First-principles data

Within PBEsol with spin–orbit coupling, Bi2InTe4 [R-3m] is found to have a Δ_SC of 1.3 meV, a relative variation of the superconducting energy gap Δ of 15 %, a λ_L of 82 nm, a coherence length ξ of 33 nm, an electronic heat capacity coefficient renormalised by electron-phonon coupling of 27 mJ/(K² mol of formula units) and a N(E_F) for both spins of 0.74 per eV per atom. AlLuRh [Pnma] was studied in r²SCAN, where its Δ_SC equals 0.11 meV, its λ_L equals 63 nm, its coherence length ξ equals 560 nm, its electronic heat capacity coefficient renormalised by electron-phonon coupling equals 5.3 mJ/(K² mol of formula units), its N(E_F) for both spins equals 0.51 per eV per atom and its intraband plasma frequency Ω_p equals 3.9 eV. Within PBEsol with spin–orbit coupling, SrPd2SnSi [P4/nmm] is found to have a Δ_SC of 0.22 meV, a relative variation of the superconducting energy gap Δ of 100 %, a λ_L of 53 nm, a coherence length ξ of 360 nm, an electronic heat capacity coefficient renormalised by electron-phonon coupling of 8.8 mJ/(K² mol of formula units) and a N(E_F) for both spins of 0.47 per eV per atom. Within r²SCAN, CuPt7 [Fm-3m] is found to have a Δ_SC of 0.084 meV, a λ_L of 32 nm, a coherence length ξ of 850 nm, an electronic heat capacity coefficient renormalised by electron-phonon coupling of 34 mJ/(K² mol of formula units), a N(E_F) for both spins of 1.24 per eV per atom and an intraband plasma frequency Ω_p of 7.3 eV. Within r²SCAN, Ti2V3C4 [C2/m] is found to have a Δ_SC of 0.13 meV, a relative variation of the superconducting energy gap Δ of 170 %, a λ_L of 77 nm, a coherence length ξ of 330 nm, an electronic heat capacity coefficient renormalised by electron-phonon coupling of 13 mJ/(K² mol of formula units) and a N(E_F) for both spins of 0.44 per eV per atom. Within r²SCAN, NbPd2 [Immm] is found to have a Δ_SC of 0.046 meV, a λ_L of 39 nm, a coherence length ξ of 2000 nm, an electronic heat capacity coefficient renormalised by electron-phonon coupling of 5.8 mJ/(K² mol of formula units), a N(E_F) for both spins of 0.58 per eV per atom and an intraband plasma frequency Ω_p of 6.0 eV. Nb2GaC [R3m] was studied in r²SCAN, where its Δ_SC equals 0.085 meV, its λ_L equals 50 nm, its coherence length ξ equals 910 nm, its electronic heat capacity coefficient renormalised by electron-phonon coupling equals 5.9 mJ/(K² mol of formula units), its N(E_F) for both spins equals 0.45 per eV per atom and its intraband plasma frequency Ω_p equals 4.7 eV. P4Pd2Sr3 [C2/m] was studied in r²SCAN, where its Δ_SC equals 0.60 meV, its relative variation of the superconducting energy gap Δ equals 140 %, its λ_L equals 79 nm, its coherence length ξ equals 100 nm, its electronic heat capacity coefficient renormalised by electron-phonon coupling equals 13 mJ/(K² mol of formula units) and its N(E_F) for both spins equals 0.36 per eV per atom. Within r²SCAN, BiIn2Te [R-3m] is found to have a Δ_SC of 0.27 meV, a relative variation of the superconducting energy gap Δ of 20 %, a λ_L of 43 nm, a coherence length ξ of 480 nm, an electronic heat capacity coefficient renormalised by electron-phonon coupling of 5.8 mJ/(K² mol of formula units) and a N(E_F) for both spins of 0.37 per eV per atom. HfN8Ti7 [Fm-3m] was studied in PBEsol with spin–orbit coupling, where its Δ_SC equals 1.5 meV, its relative variation of the superconducting energy gap Δ equals 40 %, its λ_L equals 36 nm, its coherence length ξ equals 54 nm, its electronic heat capacity coefficient renormalised by electron-phonon coupling equals 26 mJ/(K² mol of formula units) and its N(E_F) for both spins equals 0.40 per eV per atom. N3Sc2Ti [I4/mmm] was studied in r²SCAN, where its Δ_SC equals 0.19 meV, its relative variation of the superconducting energy gap Δ equals 320 %, its λ_L equals 47 nm, its coherence length ξ equals 510 nm, its electronic heat capacity coefficient renormalised by electron-phonon coupling equals 4.6 mJ/(K² mol of formula units) and its N(E_F) for both spins equals 0.22 per eV per atom. Within r²SCAN, IrSn2 [Fm-3m] is found to have a Δ_SC of 0.097 meV, a λ_L of 40 nm, a coherence length ξ of 1200 nm, an electronic heat capacity coefficient renormalised by electron-phonon coupling of 4.2 mJ/(K² mol of formula units), a N(E_F) for both spins of 0.41 per eV per atom and an intraband plasma frequency Ω_p of 6.0 eV.